Simulation summary

CaFeO3 (space group Pnma) was studied in PBEsol, where its electron phonon coupling lambda (carriers by spin, minority) equals 0.29 and its transport electron phonon coupling (carriers by spin, minority) equals 0.35.

Within r2SCAN, LaNi4Si (space group Cmmm) is found to have an electron phonon coupling lambda of 0.35, a three lowest branches share of lambda of 24 %, a superconducting temperature of 0.11 K, a superconducting temperature anisotropic of 0.15 K, a superconducting temperature by McMillan's formula of 0.13 K and a superconducting temperature by Allen and Dynes formula of 0.13 K.

IrSb (space group P63/mmc) was studied in PBEsol+SOC, where its electron phonon coupling lambda equals 0.95, its three lowest branches share of lambda equals 67 %, its superconducting temperature equals 4.7 K, its superconducting temperature anisotropic equals 5.0 K, its superconducting temperature by McMillan's formula equals 4.9 K and its superconducting temperature by Allen and Dynes formula equals 5.2 K.

Within r2SCAN, Pd3B (space group Pnma) is found to have an electron phonon coupling lambda of 0.28, a three lowest branches share of lambda of 14 %, a superconducting temperature of 0.00 K, a superconducting temperature anisotropic of 0.00 K, a Sommerfeld coefficient with phonon enhancement of 4.2 mJ/(K² mol of formula units) and a states of both spins at Fermi level of 0.35 per eV per atom.